formula, symmetry, method, cell volume (10 atoms) [Å³]
AlSnO3, "P-31m, No. 162", r2SCAN+D3(BJ)-ATM, 137.1